Calculations on rock-salt TiN [Fm-3m] with r²SCAN yield a unit cell volume (Z = 4) of 75.83 Å³. Calculations on α-SrSiO$_{3}$ with SCAN yield a unit-cell volume of 883.8 Å³ and a number of atoms in the cell of 60. Calculations on cubic double perovskite Sr$_{2}$GaSbO$_{6}$ with PBEsol yield a unit-cell volume (Z = 4) of 489.9 Å³ and a volume per atom of 12.25 Å³. With r²SCAN, we obtain for Sc$_{4}$SeS$_{4}$ [C2/m] a cell volume V (18 atoms) of 365.6 Å³. Calculations on Pd$_{2}$AsTe$_{3}$ [P$\bar{3}$m1] with MACE-MPA-0 (machine-learned potential) yield a conventional cell volume (12 atoms) of 289.9 Å³. Calculations on Y$_{4}$TiF$_{16}$ [P2$_{1}$] with r2SCAN+rVV10 yield a unit-cell volume of 1088 Å³ and a number of formula units Z of 4. Calculations on HfTe$_{2}$ [Fd$\bar{3}$m] with MACE-MPA-0 (machine-learned potential) yield a unit cell volume of 1560 Å³, a number of formula units Z of 16 and a volume per atom of 32.51 Å³. With PBEsol, we obtain for Sc$_{2}$InB$_{2}$N$_{5}$ [Immm] a cell volume V (Z = 2) of 196.4 Å³ and a volume per atom of 9.821 Å³. Calculations on Pd6HfGe4 [P-6m2] with HSE06 yield a conventional cell volume of 173.6 Å³ and a number of atoms in the cell of 11. Calculations on CaTiO3 [P63/mmc] with r²SCAN yield a volume of the conventional unit cell of 239.8 Å³, a number of formula units Z of 4 and a volume per atom of 11.99 Å³. With PBEsol, we obtain for Si$_{4}$GeSn$_{3}$ [Amm2] a volume of the conventional unit cell of 405.4 Å³ and a number of formula units Z of 2. With PET-MAD-S 1.6 (machine-learned potential), we obtain for TaNbAsP [Imm2] a unit cell volume of 133.4 Å³ and a number of formula units Z of 2. Calculations on Rb2Rh3Pb5 [R-3m] with PBE yield a unit cell volume (hexagonal axes, Z = 3) of 916.5 Å³. With r²SCAN, we obtain for NaSnSb [P6$_{3}$mc] a cell volume V (6 atoms) of 191.0 Å³. With r²SCAN, we obtain for paolovite (Pd$_{2}$Sn) a unit cell volume of 202.0 Å³ and a number of formula units Z of 4. With r²SCAN, we obtain for CsCl-type CoAl a cell volume of 22.76 Å³ and a number of formula units Z of 1. Calculations on CsHg [P$\bar{1}$] with r2SCAN+rVV10 yield a unit cell volume (8 atoms) of 365.2 Å³ and a volume per atom of 45.65 Å³. Calculations on RhZn [Pm-3m] with LDA yield a unit cell volume of 25.66 Å³ and a number of atoms in the cell of 2. With mBEEF, we obtain for Ba$_{2}$MgAu [Amm2] a unit cell volume of 313.4 Å³ and a number of atoms in the cell of 8. Calculations on PbMg$_{2}$HgTe$_{4}$ [P2/m] with PBEsol yield a unit cell volume (8 atoms) of 226.0 Å³. Calculations on ZrPd$_{2}$O$_{6}$ [P$\bar{3}$1m] with mBEEF yield a conventional cell volume (Z = 1) of 101.6 Å³. With MACE-MPA-0 (machine-learned potential), we obtain for Zn$_{2}$CdSe$_{3}$ [Cmc2$_{1}$] a unit-cell volume of 617.8 Å³ and a number of formula units Z of 4. With RPBE, we obtain for PtPdCl8 [Imm2] a cell volume V (20 atoms) of 501.1 Å³. With r2SCAN+SOC, we obtain for Ta$_{2}$Ru [P4/mmm] a unit cell volume (Z = 2) of 98.69 Å³.